{"formula": "Sc6GaSb2", "sg": "P-62m", "xc": "DFT (r2SCAN)", "density of states at the Fermi level [per eV per atom]": 0.64}